First-principles data

- Pd2Ni5Co2 (C2/m, #12): r²SCAN Pd quadrupolar coupling magnitude 15.1 MHz, maximum palladium nuclear quadrupole resonance (NQR) frequency 4.28 MHz
- Ca4P6O19 (P-1, #2), C_{O}, Wyckoff position 2i (0.39, 0.73, 0.72): r2SCAN with HSE06 band edges trap level E_t − E_v (-/2-) 4.50 eV, trap depth E_c − E_t (-/2-) 2.93 eV
- Zr3Pd4Zn2 (C2/m): r²SCAN width of the energy range where the principal components of Re ε differ in sign 0.00 eV, mean interband ε″ (800–2500 nm) 42
- double perovskite LuBa2SbO6, at T = 300 K: r²SCAN median heat-carrier MFP 13 nm, median v_g of heat-carrying phonons 2.8 km s⁻¹, median lifetime of heat-carrying phonons 5.6 ps